Computed values

When the (10-10) face of Co2Ir2Ru (space group P-3m1, #164) (film 4.6 angstroms in thickness) is calculated with PBEsol+DMFT, the electronic heat capacity coefficient γ is 80.10 mJ/(mol K²). We ran PBEsol+DMFT on AlMoW6 (space group R-3m, #166) and found that its electronic heat capacity coefficient γ is 10.096 mJ/(mol K²). When Zr3PdZn2 (space group P4/mmm) is calculated with PBEsol+DMFT, the electronic heat capacity coefficient γ is 11.286 mJ/(mol K²). When the (001) surface of TiAgIn (space group C2/m) (9.6 Å film) is calculated with PBEsol+DMFT (remark: doubtful: a label or description may not fit the structure that was computed), the electronic heat capacity coefficient γ is 20.688 mJ/(mol K²).